Compound  Space group  Theory  Result
HfLa2NiO6  P2_1/c  r²SCAN+U  unit cell volume 261.4 Å³; number of atoms in the cell 20
PdTe5  P2/m  r2SCAN  unit cell volume 177.5 Å³; number of formula units Z 1
Ge2NdNiRu  P4/nmm  r2SCAN  unit cell volume (Z = 2) 172.6 Å³
CuInSn  I4/mmm  PET-MAD-S 1.6 (machine-learned potential)  unit cell volume (12 atoms) 252.6 Å³
InSe  R3m  LDA  unit cell volume (hexagonal axes, Z = 6) 332.1 Å³
Rh4Sn4Sr3  I-43m  r2SCAN  unit cell volume (22 atoms) 533.5 Å³
As2I3P5  Cm  PBE+D3(BJ)  unit cell volume (Z = 2) 519.4 Å³; volume per atom 25.97 Å³
HgS2Zn  P6_3mc  PBE  unit cell volume 374.7 Å³; number of formula units Z 4; volume per atom 23.42 Å³
Ga5P4Sb  R3m  r²SCAN+SOC  unit cell volume (hexagonal axes) 655.0 Å³; number of formula units Z 3
As2Ga4PSb  Cm  PBE  unit cell volume 395.4 Å³; number of atoms in the cell 16; volume per atom 24.71 Å³
2H-Te2W  P6_3/mmc  rev-vdW-DF2  unit cell volume 152.8 Å³; number of formula units Z 2
2H-GeSi  -  MACE-MPA-0 (machine-learned potential)  unit cell volume (4 atoms) 87.48 Å³
La3Y5Se8  R-3m  r²SCAN+rVV10  unit cell volume (hexagonal axes) 1212 Å³; number of atoms in the cell 48; volume per atom 25.26 Å³
CBrAs  R3m  r²SCAN+D3(BJ)  unit cell volume (hexagonal axes) 268.1 Å³; number of formula units Z 3; volume per atom 29.79 Å³
AsNa3Se3  P2_13  r²SCAN+rVV10  unit cell volume 684.6 Å³; number of atoms in the cell 28
CsCdCmSe3  Cmcm  r²SCAN+rVV10  unit cell volume (24 atoms) 764.9 Å³